formula	space group	case	functional	remark	result
Bi2Sn3Sb6	R-3m, #166	-	r²SCAN+rVV10	-	orbital-resolved DOS at EF for Sn 5s (eV⁻¹ per Sn atom) 0.040; orbital-resolved DOS at EF for Sn 5p (eV⁻¹ per Sn atom) 0.23; orbital-resolved DOS at EF for Bi 6s (eV⁻¹ per Bi atom) 0.017; orbital-resolved DOS at EF for Bi 6p (eV⁻¹ per Bi atom) 0.14; orbital-resolved DOS at EF for Sb 5s (eV⁻¹ per Sb atom) 0.025; orbital-resolved DOS at EF for Sb 5p (eV⁻¹ per Sb atom) 0.13
Al2Pd	Fm-3m, #225	-	r2SCAN	-	real dielectric function ε1(633 nm) -15; imaginary permittivity ε″ at 633 nm 3.0
Al5Ga4	Cmmm, #65	-	r2SCAN	-	ωp 9.73 eV; rms band velocity at the Fermi level 13.1 ×10⁵ m/s; ρλ 7.28 ×10⁻¹⁶ Ω m²; minimum plasma energy ħω_p 8.68 eV; ħω_p (max) 10.49 eV; ρλ along the most favorable axis 6.56 ×10⁻¹⁶ Ω m²
Ga2In2BAs5	I-4m2, #119	+3% uniaxial strain along [110]	PBEsol	without LO-TO splitting	highest Γ-point phonon frequency 504 1/cm
Ni-lizardite (Ni3Si2O9H4)	-	-	r²SCAN+U+rVV10	-	mean atoms-in-molecules (AIM) charge on Ni 1.37 e; mean atoms-in-molecules (AIM) charge on H 0.58 e; mean atoms-in-molecules (AIM) charge on Si 3.33 e; mean atoms-in-molecules (AIM) charge on O -1.46 e
ZrSiO4	I4_1/amd, #141	P-vacancy pair (P_{Si}–Va_{Si})	r2SCAN	P_Si–v_Si can rearrange into a lower defect	metastable E(0/1-) - E_VBM 1.86 eV; metastable E(1-/2-) - E_VBM 1.59 eV; metastable E(2-/3-) - E_VBM 1.71 eV
AlGaS3	P2_1/m, #11	-	HSE06	-	calculated Eg^dir 3.07 eV; calculated E_gap with SO coupling 2.68 eV
VSr2O4F	P2_1/c, #14	-	r2SCAN	-	ρ_calc 4.29 g/cm^3; signed distance to the hull of all other phases (positive above) 16 meV per atom; cohesive energy per atom 5.90 eV per atom
Cs2Li2ThO4	C2/m	on the lattice of Rb2Li2ThO4	PBEsol	-	static dielectric constant κ 11.9
GaPdYCa	Amm2, #38	-	r2SCAN	-	spectral reflectance R(λ) at 450 nm 53 %; spectral reflectance R(λ) at 550 nm 60 %; spectral reflectance R(λ) at 633 nm 61 %; spectral reflectance R(λ) at 650 nm 62 %
NbRb2Se2S	C2/m, #12	-	r²SCAN+rVV10	-	effective mass of electrons 1.70 m0
Ti3Ni4Zn	R-3m	-	r2SCAN	-	avg. Bader vol. (Ti) 9.6 Å3; avg. Bader vol. (Ni) 15.3 Å3; avg. Bader vol. (Zn) 13.3 Å3
cubic Na2Se(111)/rhombohedral Al2O3(0001) interface	-	-	r²SCAN+rVV10 with HSE06 band edges	-	VBM of the film relative to the substrate 0.624 eV; CBM of the film relative to the substrate -4.63 eV
VNiO4	C2/c, #15	-	BLYP	doubtful: the gap is so narrow that the bands may be inverted	hole conductivity effective mass (directional harmonic mean) 2.359 m0
TiCr2NbO8	C222	at 3 GPa	PBEsol	-	volume 11.1 A^3/atom
Bi4Mg2Ba3	C2/m, #12	-	r²SCAN+rVV10	-	Ba 5p orbital occupancy per atom 6.0; occupied Ba 5p band centre relative to the VBM -13.96 eV; Bi 6s orbital occupancy per atom 1.9; occupied Bi 6s band centre relative to the VBM -10.44 eV; Bi 6p orbital occupancy per atom 4.6; occupied Bi 6p band centre relative to the VBM -1.89 eV